Calculated properties

Y₃Zn₂Al₃ (Cmcm, orthorhombic), neutral yttrium vacancy (next to 5 Al, 6 Y and 4 Zn), 48-atom supercell, referenced to the pure elements
functional: HSE06
remark: doubtful: it includes the strain energy of another functional's geometry
formation enthalpy: 2.69 eV

Lu2Sn2O7 (Fd-3m), Sn vacancy, in the growth that favours it most
functional: r2SCAN with HSE06 band edges
defect formation energy at the valence band maximum (q = +4): 2.12 eV
defect formation energy at the valence band maximum (q = +3): 2.69 eV
defect formation energy at the valence band maximum (q = +1): 5.30 eV
defect formation energy at the valence band maximum (q = 0): 6.66 eV
defect formation energy at the valence band maximum (q = -1): 8.59 eV
defect formation energy at the valence band maximum (q = -3): 12.64 eV

Y₃RhPt₂Zn₂Sn (Amm2, orthorhombic)
functional: r²SCAN
number of electrons in occupied 4d states per Y atom: 2.1
occupied Y 4d band center relative to the Fermi level: -2.70 eV
number of electrons in occupied 4d states per Rh atom: 8.6
occupied Rh 4d band center relative to the Fermi level: -2.34 eV
number of electrons in occupied 5d states per Pt atom: 9.1
occupied Pt 5d band center relative to the Fermi level: -3.56 eV

Na2TiSe3 (P21/m)
functional: HSE06
calculated bandgap: 1.36 eV

4H-carborundum, complex of a carbon vacancy and chlorine replacing carbon
functional: HSE06
remark: Cl_C–v_C(+1) has rearranged away from the named sites
double donor level (+2/+1) above E_v: 1.34 eV
double donor level (+2/+1) below E_c: 1.80 eV

beta-Ga2O3 (C2/m), Al on Ga's site next to Ge on Ga's site
functional: HSE06
association energy (positive means attraction) for Fermi level at the host's own trapped hole's level: 0.01 eV
association energy (positive means attraction) for Fermi energy at mid-gap: 0.01 eV
association energy (positive means attraction) for Fermi energy at the conduction band edge: 0.01 eV
association energy (positive means attraction) for neutral defects: 0.01 eV

CaRh₀.₅Cu₁.₅Si₂ (I4/mmm, tetragonal), randomly substituted solid solution
functional: r²SCAN
average Cu–Si bond length: 2.39 Å
average Rh–Si bond length: 2.37 Å

BaO (P63/mmc)
functional: r²SCAN
average vibrational frequency of the barium atoms: 97 cm⁻¹
average vibrational frequency of the oxygen atoms: 234 cm⁻¹

ReO₂Cl₃ (Pnnm, orthorhombic)
functional: HSE06
calculated E_g (direct): 3.11 eV
calculated band gap in the presence of spin-orbit coupling: 3.04 eV
calculated smallest direct gap including spin–orbit coupling (SOC): 3.05 eV

ZrCu₆Zn₆ (Immm, orthorhombic)
functional: r²SCAN
width of the energy range where the principal components of Re ε differ in sign: 0.00 eV
⟨ε_2^inter⟩ (800–2500 nm): 64

tungsten(IV) selenide (P6₃mc, hexagonal)
functional: r2SCAN and r2SCAN+rVV10
remark: signs depend on the cell's orientation
electronic EO coefficient r33^el: -0.61 pm/V
electronic EO coefficient r51^el: -0.07 pm/V
electronic EO coefficient r13^el: -0.03 pm/V

RhPd2PtGe2 (Pmc21)
functional: r²SCAN
interband contribution to ε_2 at 0.5 eV: 61
interband contribution to ε_2 at 0.75 eV: 40
interband contribution to ε_2 at 1 eV: 32
interband contribution to ε_2 at 1.25 eV: 35
interband contribution to ε_2 at 1.5 eV: 28
interband contribution to ε_2 at 2 eV: 20

amorphous Y76Zr17Si7 oxide
functional: r2SCAN+rVV10
remark: a learned potential made the glass
average Born effective charge of O: -2.40 e
average Born effective charge of Si: 3.23 e
average Born effective charge of Y: 3.75 e
average Born effective charge of Zr: 4.74 e

SrZnOTe (P2₁2₁2₁, orthorhombic)
functional: r²SCAN
calculated E_g (direct): 2.52 eV
calculated band gap in the presence of spin-orbit coupling: 2.38 eV

Lu₃SCl₇ (P3m1, trigonal)
functional: r2SCAN+rVV10
E_above_hull: 36 meV atom⁻¹
cohesive energy: 4.91 eV per atom
theoretical density: 4.48 g/cm^3

LiGeTaO₅ (P2₁/c, monoclinic), absolute temperature 600 K
functional: r²SCAN
size of cubic forces relative to harmonic forces in per cent for classical thermal motion: 21
four-phonon percentage of the total scattering rate of heat-carrying phonons: 14
tunnelling contribution as a percentage of thermal conductivity: 24

a-Si₀.₅₄Al₀.₂₂B₀.₁₇P₀.₀₇O₁.₈₄
functional: r2SCAN with HSE06's shift
remark: a learned potential made the glass
calculated E_g (Tauc): 7.019 eV
refractive index (633 nm): 1.482

bismuth copper oxysulfide (C222₁, orthorhombic)
functional: r2SCAN shifted to the HSE06 gap
n (E ∥ a, λ = 589 nm): 3.11
refractive index n along [010] at λ = 589 nm: 2.94
refractive index along the c axis at 589 nm: 3.05

YSiTe₃ (P3̄1m, trigonal)
functional: r2SCAN + spin-orbit coupling
remark: The undoped crystal's own electrons and holes change the coefficient by 10 μV/K or more up to 10¹⁸ per cm³ at 900 K, and the second set's often at heavier doping and lower temperature too. Those values hang on the gap, and on giving electrons and holes the same relaxation time. r2SCAN usually makes a gap too narrow. HSE06 gives these bands a gap of 1.21 eV
undoped Seebeck coefficient α at 600 K (scattering rate ∝ DOS): -164 μV/K
undoped Seebeck coefficient α at 900 K (scattering rate ∝ DOS): -166 μV/K

SrAu₃In₃ (Pmmn, orthorhombic), neutral gold vacancy, Au-rich chemical potentials
functional: r²SCAN
formation enthalpy: 1.00 eV

Mg₀.₄₃₇₅Zn₀.₅₆₂₅Te–Hg₀.₄₃₇₅Zn₀.₅₆₂₅S₀.₁₂₅Te₀.₈₇₅ heterointerface on GaSb(001)
functional: HSE06 + spin-orbit coupling
conduction band offset (Hg0.4375Zn0.5625S0.125Te0.875 relative to Mg0.4375Zn0.5625Te): -1.202 eV
valence band offset (Mg0.4375Zn0.5625Te relative to Hg0.4375Zn0.5625S0.125Te0.875): -0.445 eV
calculated energy gap of Mg0.4375Zn0.5625Te: 2.347 eV
calculated energy gap of Hg₀.₄₃₇₅Zn₀.₅₆₂₅S₀.₁₂₅Te₀.₈₇₅: 0.700 eV

AgCuCdGeSe4 (I-4), Cd on Ag's site
functional: HSE06
donor level (+1/0) above E_v: 0.81 eV
donor level (+1/0) below E_c: 0.00 eV

NbNiAs (Pnma), (001) surface, 3.6 Å film
functional: SG4
average DOS within approximately ±0.2 eV of the Fermi level: 1.052 states/eV per atom

CaNaAuGeS₄ (C2, monoclinic), under biaxial strain of -4.5% in the (010) plane
functional: PBEsol
electron band mass: 0.51 mₑ

MgCd3SeTe3 (Pmm2), +2% uniaxial strain along [010]
functional: vdW-DF-cx
calculated bandgap: 0.79 eV

AsS (C2/m)
functional: r2SCAN+rVV10
electron band mass: 0.34 mₑ

pyroxene CaMnGe₂O₆
functional: r2SCAN+U
ratio of bulk modulus to shear modulus: 2.13
longitudinal sound velocity: 6.03 km s⁻¹
shear wave velocity: 3.24 km s⁻¹
average sound velocity: 3.61 km s⁻¹
Debye characteristic temperature: 465 K
minimum lattice thermal conductivity: 1.3 W/(m K)

Ti₅CoAs₂ (I4/mcm, tetragonal)
functional: r²SCAN
Co-site V_zz: -0.22 ×10²¹ V/m²
asymmetry parameter η of the Co EFG tensor: 0.00
absolute value of the nuclear quadrupole coupling constant of cobalt: 2.22 MHz
max. NQR freq. (Co): 0.476 MHz
As-site V_zz: 9.27 ×10²¹ V/m²
asymmetry parameter η of the As EFG tensor: 0.94

LaMg₅In₇ (Imm2, orthorhombic)
functional: r²SCAN
bulk modulus: 47 GPa

Hf6Fe16Si7 (Fm-3m)
functional: r²SCAN
bulk modulus: 160 GPa

AlOF (Pmn21)
functional: r²SCAN
magnetization M: 0.00 μB per atom

amorphous aluminum hafnium silicon oxynitride (Hf/(Al+Hf+Si) = 0.33, Si/(Al+Hf+Si) = 0.11, N/(N+O) = 0.5)
functional: r2SCAN+rVV10
remark: a learned potential made the glass
average Born effective charge of Al: 2.80 e
average Born effective charge of Hf: 4.38 e
average Born effective charge of N: -2.65 e
average Born effective charge of O: -2.24 e
average Born effective charge of Si: 3.20 e